First-principles data

monoclinic BaW2O6 (C2/m), T/K = 300 by r²SCAN+U → lattice thermal conductivity 3.5 W/(m K), isotopically pure lattice thermal conductivity 3.6 W/(m K), lattice thermal conductivity in 100 nm grains 2.9 W/(m K), lattice thermal diffusivity 1.7 mm²/s, isochoric heat capacity 2.03 MJ/(m³ K), heat capacity weighted anharmonic linewidth percent of frequency 2.3
orthorhombic Cd2ZnS3 (Imm2) by r2SCAN meta-GGA → largest longitudinal e 0.30 C/m², largest longitudinal d 4.8 pC/N, largest shear d 8.6 pC/N, size of hydrostatic d 0.2 pC/N, largest longitudinal g 57.9 mV m/N, largest thickness coupling k2 1.0 %